Calculated properties

Within Stillinger-Weber (force field), monoclinic ordered Cd₀.₂₅Zn₀.₅Hg₀.₂₅Se₀.₇₅Te₀.₂₅ [Cm, No. 8] is found to have a volume per atom of 26.7 A^3/atom.